Simulation summary

dry ice (carbon dioxide) / r2SCAN+D4 / crystallographic density Dx: 1.75 g/cm³ / decomposition energy (negative if stable): -209 meV atom⁻¹; vs experiment: density = 1560 kg/m³ (dry ice)
Mn5O8 (space group R-3m) / r2SCAN+U / crystallographic density Dx: 4.81 g/cm³ / decomposition energy (negative if stable): -2 meV atom⁻¹; vs experiment: Mn5O8 (monoclinic, C2/m): density = 4.85 g/cm³ (293 K)
Ni4Be3H (space group I-4m2) / r²SCAN / crystallographic density Dx: 6.65 g/cm³ / decomposition energy (negative if stable): 15 meV atom⁻¹ / cohesive energy (E_coh): 4.38 eV atom⁻¹ / density of states at the Fermi energy: 0.25 per eV per atom
YCu3Al2 (space group Cmmm, no. 65) / r²SCAN / crystallographic density Dx: 5.89 g/cm³ / decomposition energy (negative if stable): -11 meV atom⁻¹ / cohesive energy (E_coh): 4.28 eV atom⁻¹ / density of states at the Fermi energy: 0.38 per eV per atom
NaIO4 (space group P21/c) / r²SCAN / crystallographic density Dx: 4.66 g/cm³ / decomposition energy (negative if stable): 120 meV atom⁻¹ / cohesive energy (E_coh): 2.96 eV atom⁻¹; vs experiment: NaIO4 (I41/a): density = 4.17 g/cm³
La2SnSe4 (space group C2), no spin / r2SCAN+rVV10 / crystallographic density Dx: 6.28 g/cm³ / cohesive energy (E_coh): 5.03 eV atom⁻¹
YbZnSn (space group P63mc) / r²SCAN / crystallographic density Dx: 8.69 g/cm³ / decomposition energy (negative if stable): -88 meV atom⁻¹ / cohesive energy (E_coh): 2.86 eV atom⁻¹ / density of states at the Fermi energy: 0.30 per eV per atom
NaSnS2 (space group R-3m, no. 166) / r2SCAN+rVV10 / crystallographic density Dx: 3.95 g/cm³ / decomposition energy (negative if stable): 88 meV atom⁻¹ / cohesive energy (E_coh): 3.52 eV atom⁻¹ / density of states at the Fermi energy: 0.55 per eV per atom
vanadium(III) oxychloride (space group Pmmn, no. 59) / PBE / crystallographic density Dx: 3.02 g/cm³ / decomposition energy (negative if stable): 29 meV atom⁻¹ / cohesive energy (E_coh): 5.12 eV atom⁻¹ / density of states at the Fermi energy: 0.80 per eV per atom; vs experiment: density = 3.45 g/cm³ (TiOCl type, single crystal, calculated from lattice constants, X-ray)
Cs2AgAs (space group Cmcm, no. 63) / PBE / crystallographic density Dx: 4.85 g/cm³ / decomposition energy (negative if stable): -39 meV atom⁻¹ / cohesive energy (E_coh): 2.10 eV atom⁻¹
Y3ThN4 (space group R-3m, no. 166) / PBE / crystallographic density Dx: 7.45 g/cm³ / decomposition energy (negative if stable): 14 meV atom⁻¹ / cohesive energy (E_coh): 6.64 eV atom⁻¹ / density of states at the Fermi energy: 0.21 per eV per atom
TiPdAs (space group P-62m, no. 189) / r²SCAN / crystallographic density Dx: 8.02 g/cm³ / decomposition energy (negative if stable): 31 meV atom⁻¹ / cohesive energy (E_coh): 4.67 eV atom⁻¹ / density of states at the Fermi energy: 0.13 per eV per atom
RaIn2Po4 (space group I422, no. 97) / r²SCAN / crystallographic density Dx: 7.17 g/cm³ / decomposition energy (negative if stable): 9 meV atom⁻¹ / cohesive energy (E_coh): 2.90 eV atom⁻¹
D022 tantalum trialuminide / PBEsol / crystallographic density Dx: 6.970 g/cm³ / ⟨dNN⟩: 2.709 Å / unit cell dimension a: 3.831 Å / c: 8.502 Å / average of the 12 shortest interatomic distances from the Ta site: 2.811 Å; vs experiment: density = 7.02 g/cm³ (298 K), a = 3.85 Å (TiAl3 type (DO22))
rock-salt LuTe (space group Fm-3m) / r²SCAN / crystallographic density Dx: 9.21 g/cm³ / cohesive energy (E_coh): 4.53 eV atom⁻¹ / density of states at the Fermi energy: 0.54 per eV per atom
As5Te7I (space group Cm, no. 8) / r2SCAN+D3 / crystallographic density Dx: 5.87 g/cm³ / decomposition energy (negative if stable): 28 meV atom⁻¹
NaIrPtP2 (space group P3121, no. 152) / PBE / crystallographic density Dx: 8.38 g/cm³ / cohesive energy (E_coh): 4.74 eV atom⁻¹ / density of states at the Fermi energy: 0.15 per eV per atom
Sc2MoTc3 (space group P63/mmc, no. 194) / r²SCAN / crystallographic density Dx: 7.76 g/cm³ / decomposition energy (negative if stable): -7 meV atom⁻¹ / cohesive energy (E_coh): 5.67 eV atom⁻¹ / density of states at the Fermi energy: 0.71 per eV per atom
Na2AuAs (space group Cmcm) / r²SCAN / crystallographic density Dx: 5.84 g/cm³ / decomposition energy (negative if stable): -76 meV atom⁻¹
Zn(OH)Cl (space group Pmn21, no. 31) / r²SCAN / crystallographic density Dx: 3.75 g/cm³ / decomposition energy (negative if stable): 47 meV atom⁻¹ / cohesive energy (E_coh): 3.27 eV atom⁻¹
CsLiCu2Se3 (space group P42/mmc, no. 131) / r²SCAN / crystallographic density Dx: 5.09 g/cm³ / cohesive energy (E_coh): 3.25 eV atom⁻¹ / density of states at the Fermi energy: 0.656 per eV per atom
La4C2Cl5 (space group Immm, no. 71) / r2SCAN+rVV10 / crystallographic density Dx: 4.66 g/cm³ / decomposition energy (negative if stable): -34 meV atom⁻¹ / cohesive energy (E_coh): 5.57 eV atom⁻¹ / density of states at the Fermi energy: 0.19 per eV per atom
KLiSiAs2 (space group I-4m2, no. 119) / r²SCAN / crystallographic density Dx: 3.37 g/cm³ / cohesive energy (E_coh): 3.09 eV atom⁻¹
Cs4Fe5O10 (space group I-4, no. 82) / r2SCAN+U / crystallographic density Dx: 4.53 g/cm³ / decomposition energy (negative if stable): 78 meV atom⁻¹ / density of states at the Fermi energy: 0.52 per eV per atom
manganese metagermanate (space group Im-3, no. 204) / r²SCAN / crystallographic density Dx: 5.95 g/cm³ / decomposition energy (negative if stable): 142 meV atom⁻¹ / cohesive energy (E_coh): 4.88 eV atom⁻¹; vs experiment: MnGeO3 (orthopyroxene, Pbca): density = 4.777 g/cm³ (calculated from lattice constants, X-ray diffraction)
K3NaVBr6 (space group R-3m, no. 166) / r2SCAN+U / crystallographic density Dx: 2.98 g/cm³ / decomposition energy (negative if stable): 41 meV atom⁻¹
vanadium pentoxide (space group C2/m, no. 12) / r2SCAN+rVV10 / crystallographic density Dx: 3.50 g/cm³ / cohesive energy (E_coh): 5.94 eV atom⁻¹; vs experiment: V2O5 (Pmmn): density = 3.32 g/cm³ (293 K), cohesive energy = 5.6292 eV per atom (0 K)
Re3BeAlSi4 (space group Imm2, no. 44) / r²SCAN / crystallographic density Dx: 10.28 g/cm³ / cohesive energy (E_coh): 5.85 eV atom⁻¹
CrNiGe (space group Pnma, no. 62) / r²SCAN / crystallographic density Dx: 7.57 g/cm³ / decomposition energy (negative if stable): -42 meV atom⁻¹ / cohesive energy (E_coh): 4.22 eV atom⁻¹ / density of states at the Fermi energy: 0.68 per eV per atom
ScIr2Sn2 (space group P-3m1) / r²SCAN / crystallographic density Dx: 11.40 g/cm³ / cohesive energy (E_coh): 5.57 eV atom⁻¹ / density of states at the Fermi energy: 0.28 per eV per atom
GdIr3B2 (space group P6/mmm, no. 191) / r²SCAN / crystallographic density Dx: 15.55 g/cm³ / cohesive energy (E_coh): 7.03 eV atom⁻¹ / density of states at the Fermi energy: 0.36 per eV per atom
SrNi2Ge2 (space group I4/mmm, no. 139) / PBE / crystallographic density Dx: 6.37 g/cm³ / decomposition energy (negative if stable): -25 meV atom⁻¹ / cohesive energy (E_coh): 4.23 eV atom⁻¹ / density of states at the Fermi energy: 0.65 per eV per atom